Simulation summary

Q: What does r²SCAN give for BaNi2In9 (P6/mmm)?
A: The N(EF) is 0.41 per eV per atom.

Task: estimate the r²SCAN result for MgCrRhS4 (Imma) (temperature: 300).
Answer: relative weight of four-phonon processes in the scattering of heat-conducting phonons at 300 K (r2SCAN Boltzmann transport) 3.8 % and Λ50 at 300 K (phonon BTE, r2SCAN) 169.2 nm

Q: What does r2SCAN+U shifted to the HSE06 gap give for MnNbMoO6 (P42nm)?
A: The computed blueshift of the absorption onset from the bandgap is 0.14 eV, the photon energy hν at the 10 per micron onset of direct absorption is 2.25 eV, the α at 589 nm (direct transitions only) is 9.0 per μm and the η_max of an ideal 0.5 μm thick solar cell (direct transitions only) is 22.7 %.

Q: What does r²SCAN give for AgRhO2 (P63/mmc)?
A: The frequency of the lowest Γ-point optical mode (negative values denote imaginary frequencies) is 30.91 1/cm, the average lattice thermal conductivity at 300 K is 60.82 W/(m·K), the 300 K lattice thermal conductivity (LTC) transverse to the c axis is 72.01 W/(m·K), the lattice thermal conductivity κL along c at 300 K is 38.42 W/(m·K) and the mean κ_lat of the monoisotopic crystal at T = 300 K is 61.54 W/(m·K).